DFT results

LaSb [I41md]
functional: r²SCAN
unit cell volume (8 atoms): 284.6 Å³

Fe3Mo [Pmmn]
functional: GGA-PBEsol
unit cell volume (8 atoms): 89.79 Å³